Calculated properties

VCr2Si6 (C222, no. 21) was studied in DFT-r2SCAN, where its unit-cell volume (18 atoms) equals 214.4 Å³ and its volume per atom equals 11.91 Å³.

Within MACE-MPA-0 (machine-learned potential), K2S (P6_3/mmc, no. 194) is found to have a unit-cell volume (Z = 2) of 178.1 Å³ and a volume per atom of 29.68 Å³.

Within PET-OMat-S (machine-learned potential), KMnCl3 (P4/mbm, no. 127) (remark: not the ground state) is found to have a volume of the unit cell (10 atoms) of 254.2 Å³ and a volume per atom of 25.42 Å³.

Within DFT-r2SCAN, Sc2TaMoC4 (Imma) is found to have a cell volume V (32 atoms) of 364.2 Å³.

Within r²SCAN+D3(BJ), CuBC4N4 (P-43m, no. 215) is found to have a unit cell volume (Z = 1) of 154.9 Å³ and a volume per atom of 15.49 Å³.

Within DFT-PBEsol, PbHfSiO5 (C2/c, no. 15) is found to have a unit cell volume (32 atoms) of 432.4 Å³.

TlMgVO4 (P1, no. 1) was studied in DFT-r2SCAN, where its cell volume V (Z = 2) equals 240.1 Å³.

CdAsP (I2_12_12_1, no. 24) was studied in DFT-r2SCAN, where its unit cell volume (Z = 4) equals 286.3 Å³.

Within DFT-PBE, Ir2Cu (I4/mmm, no. 139) is found to have a cell volume V of 83.35 Å³ and a number of atoms in the cell of 6.

Within DFT-PBEsol, Heusler TiNi2Ga (Fm-3m) is found to have a unit-cell volume (Z = 4) of 196.2 Å³ and a volume per atom of 12.26 Å³.

KCrF4 (P4/mmm, no. 123) was studied in r²SCAN+U, where its unit cell volume (Z = 1) equals 91.86 Å³.

Sr3In3Al2 (Cmcm, no. 63) was studied in DFT-r2SCAN, where its unit cell volume (Z = 4) equals 943.4 Å³.

Within DFT-r2SCAN, Y4Mo4O11 (Pbam, no. 55) is found to have a conventional cell volume of 956.1 Å³, a number of formula units Z of 4 and a volume per atom of 12.58 Å³.

CuPF6 (Fm-3m, no. 225) was studied in DFT-PBEsol, where its cell volume V (Z = 4) equals 447.0 Å³ and its volume per atom equals 13.97 Å³.

Within DFT-r2SCAN, Tb18Os35InSi36 (C2) is found to have a unit cell volume of 3019 Å³ and a number of atoms in the cell of 180.

HoOH (F-43m, no. 216) was studied in SevenNet-l3i5+D3(BJ) (machine-learned potential), where its conventional cell volume (Z = 4) equals 148.2 Å³.

Within r²SCANh, TiGe23N32 (R-3m, no. 166) is found to have a unit cell volume (hexagonal axes, 168 atoms) of 1653 Å³ and a volume per atom of 9.840 Å³.

Within DFT-HSE06, Al2S3 (R-3c, no. 167) is found to have a unit cell volume (hexagonal axes) of 513.9 Å³ and a number of formula units Z of 6.

Within DFT-HSE06, Zn2AlPN4 (Pmn2_1, no. 31) is found to have a unit cell volume (Z = 2) of 166.4 Å³.

Within PET-MAD-S 1.6+D3(BJ) (machine-learned potential), rock-salt BaO (Fm-3m) is found to have a conventional cell volume (8 atoms) of 168.2 Å³.

Within DFT (LDA), WMoCSi (P3m1, no. 156) is found to have a volume of the unit cell (Z = 1) of 48.48 Å³.

Within HSEsol, Y3CuZnAg (I4/mmm, no. 139) is found to have a conventional cell volume (Z = 4) of 530.7 Å³.

MnPSe3 (R-3, no. 148) was studied in vdW-DF2, where its unit cell volume (hexagonal axes, 30 atoms) equals 785.7 Å³.

Within DFT-r2SCAN, Fe4Ni (Fmmm, no. 69) is found to have a unit cell volume of 230.4 Å³, a number of atoms in the cell of 20 and a volume per atom of 11.52 Å³.